Task: estimate the r2SCAN result for Fe6CoPd5 in Immm.
Answer: energy above hull 59 meV/atom, cohesive energy 4.52 eV/atom, states at Fermi level 0.69 per eV per atom, unenhanced Sommerfeld coefficient 19.4 mJ/(mol K²) and density 9.59 g/cm³

Q: What does r2SCAN give for BaAg5 in F-43m?
A: The energy above hull is 64 meV/atom, the cohesive energy is 2.83 eV/atom, the states at Fermi level is 0.66 per eV per atom, the unenhanced Sommerfeld coefficient is 9.30 mJ/(mol K²) and the density is 8.54 g/cm³.

Task: estimate the PBEsol+DMFT result for Ni2SbSn in P-6m2, No. 187.
Answer: electronic heat capacity coefficient γ 6.344 mJ/(mol K²)

Q: What does r2SCAN give for GeHfTi in P-62m, No. 189?
A: The energy above hull is 0.0 meV/atom, the cohesive energy is 5.73 eV/atom, the states at Fermi level is 0.45 per eV per atom, the unenhanced Sommerfeld coefficient is 3.18 mJ/(mol K²), the density is 9.37 g/cm³ and the formation energy with spin-orbit coupling is -0.751 eV/atom.

Task: estimate the r2SCAN result for K3O6PdSr2 in C2/m, No. 12.
Answer: energy above hull 66 meV/atom, cohesive energy 3.97 eV/atom, states at Fermi level 0.63 per eV per atom, unenhanced Sommerfeld coefficient 17.9 mJ/(mol K²) and density 4.25 g/cm³

Q: What does r2SCAN give for CuGe2LaPt in P4/nmm, No. 129?
A: The energy above hull is 0.0 meV/atom, the cohesive energy is 5.08 eV/atom, the states at Fermi level is 0.36 per eV per atom, the unenhanced Sommerfeld coefficient is 4.30 mJ/(mol K²), the density is 9.52 g/cm³ and the formation energy with spin-orbit coupling is -0.820 eV/atom.

Task: estimate the PBEsol+DMFT result for a slab cut parallel to the (110) plane of TiV2 (≈9 Å thick, Ti → Sc substitution at the outermost Ti sites).
Answer: electronic heat capacity coefficient γ 15.891 mJ/(mol K²)

Task: estimate the r2SCAN result for Cu3Mn3S8 in R-3m, No. 166.
Answer: energy above hull 23 meV/atom, cohesive energy 3.85 eV/atom, states at Fermi level 0.33 per eV per atom, unenhanced Sommerfeld coefficient 10.9 mJ/(mol K²) and density 4.30 g/cm³

Task: estimate the r2SCAN result for Al4Ru3Zn in P4/mmm, No. 123.
Answer: energy above hull 54 meV/atom, cohesive energy 4.97 eV/atom, states at Fermi level 0.28 per eV per atom, unenhanced Sommerfeld coefficient 5.36 mJ/(mol K²) and density 7.32 g/cm³

Q: What does r2SCAN give for La2O7SbSc in Imma, No. 74?
A: The vibrational entropy (50 K) is 15 J/(mol K), the vibrational entropy (100 K) is 56 J/(mol K), the vibrational entropy (200 K) is 148 J/(mol K), the vibrational entropy (298 K) is 227 J/(mol K), the vibrational entropy (600 K) is 395 J/(mol K) and the vibrational entropy (1000 K) is 529 J/(mol K).

Task: estimate the r2SCAN result for Ag2La3Pd4 in C2/m, No. 12.
Answer: energy above hull 53 meV/atom, cohesive energy 4.43 eV/atom, states at Fermi level 0.43 per eV per atom, unenhanced Sommerfeld coefficient 9.00 mJ/(mol K²) and density 8.50 g/cm³

Task: estimate the r2SCAN+rVV10 result for P2Sr4Te in Fd-3m, No. 227.
Answer: isochoric heat capacity (50 K) 72.8 J/(mol K), isochoric heat capacity (100 K) 126.7 J/(mol K), isochoric heat capacity (200 K) 158.9 J/(mol K), isochoric heat capacity (298 K) 167.3 J/(mol K), isochoric heat capacity (600 K) 172.9 J/(mol K) and isochoric heat capacity (1000 K) 173.6 J/(mol K)

Task: estimate the r2SCAN+rVV10 result for BaBiPd in P-6m2, No. 187.
Answer: energy above hull 0.0 meV/atom, cohesive energy 3.92 eV/atom, states at Fermi level 0.69 per eV per atom, unenhanced Sommerfeld coefficient 4.86 mJ/(mol K²), density 8.06 g/cm³ and formation energy with spin-orbit coupling -0.835 eV/atom

Task: estimate the PET-OMAD-S (machine-learned potential) result for Hf3Ga in Pm-3n.
Answer: lowest optical phonon at the zone centre (negative if imaginary) 63.34 cm⁻¹, mean linear thermal expansion coefficient at 300 K 9.973 10⁻⁶/K, mean Grüneisen parameter at 300 K 1.544, heat capacity at constant pressure at 300 K 98.72 J/(mol K) and entropy at 298.15 K 174.08 J/(mol K)

Q: What does r2SCAN+rVV10 give for Ba2SnBiAs in P21/m?
A: The energy above hull is 51 meV/atom, the cohesive energy is 3.67 eV/atom, the states at Fermi level is 0.08 per eV per atom, the unenhanced Sommerfeld coefficient is 0.95 mJ/(mol K²), the density is 5.73 g/cm³ and the formation energy with spin-orbit coupling is -0.959 eV/atom.

Q: What does r2SCAN give for Ca(HSeO3)2·H2O in P-1, No. 2?
A: The vibrational entropy (50 K) is 22 J/(mol K), the vibrational entropy (100 K) is 73 J/(mol K), the vibrational entropy (200 K) is 167 J/(mol K), the vibrational entropy (298 K) is 244 J/(mol K), the vibrational entropy (600 K) is 414 J/(mol K) and the vibrational entropy (1000 K) is 563 J/(mol K).

Q: What does r2SCAN give for Ag3Y3Zn2 in P-62m, No. 189?
A: The energy above hull is 88 meV/atom, the cohesive energy is 3.27 eV/atom, the states at Fermi level is 0.94 per eV per atom, the unenhanced Sommerfeld coefficient is 17.84 mJ/(mol K²) and the density is 6.80 g/cm³.

Task: estimate the PBEsol result for Sc2C in R-3m.
Answer: lowest optical phonon at the zone centre (negative if imaginary) 212.3 cm⁻¹, mean linear thermal expansion coefficient at 300 K 6.461 10⁻⁶/K, mean Grüneisen parameter at 300 K 0.764, heat capacity at constant pressure at 300 K 63.75 J/(mol K) and entropy at 298.15 K 62.64 J/(mol K)

Q: What does r2SCAN give for YScRhPd in F-43m?
A: The energy above hull is 106 meV/atom, the cohesive energy is 5.31 eV/atom, the states at Fermi level is 0.53 per eV per atom, the unenhanced Sommerfeld coefficient is 4.96 mJ/(mol K²) and the density is 7.52 g/cm³.

Q: What does r2SCAN give for Al3Fe4Mo in P4/mmm, No. 123?
A: The energy above hull is 105 meV/atom, the cohesive energy is 4.53 eV/atom, the states at Fermi level is 0.56 per eV per atom, the unenhanced Sommerfeld coefficient is 10.56 mJ/(mol K²) and the density is 6.48 g/cm³.

Task: estimate the r2SCAN result for La2ScNiIr2Sn3 in Amm2.
Answer: energy above hull 97 meV/atom, cohesive energy 5.26 eV/atom, states at Fermi level 0.46 per eV per atom, unenhanced Sommerfeld coefficient 9.72 mJ/(mol K²), density 9.63 g/cm³ and formation energy with spin-orbit coupling -0.746 eV/atom

Task: estimate the r2SCAN result for BaO6TeV in P-31c, No. 163.
Answer: vibrational entropy (50 K) 18.9 J/(mol K), vibrational entropy (100 K) 54.9 J/(mol K), vibrational entropy (200 K) 124.2 J/(mol K), vibrational entropy (298 K) 184.5 J/(mol K), vibrational entropy (600 K) 317.7 J/(mol K) and vibrational entropy (1000 K) 426.6 J/(mol K)

Q: What does PBEsol+DMFT give for As2Mo in Cmc21, No. 36 (biaxially strained by +2% in the (001) plane, cell otherwise fixed)?
A: The electronic heat capacity coefficient γ is 1.935 mJ/(mol K²).

Q: What does PBEsol+DMFT give for V2CGe in P63/mmc (at 9 GPa)?
A: The electronic heat capacity coefficient γ is 7.368 mJ/(mol K²).
As measured, V2CGe (MAX phase, P63/mmc) at ambient pressure has a Sommerfeld coefficient of 19 mJ/(mol K²) (low-temperature heat capacity).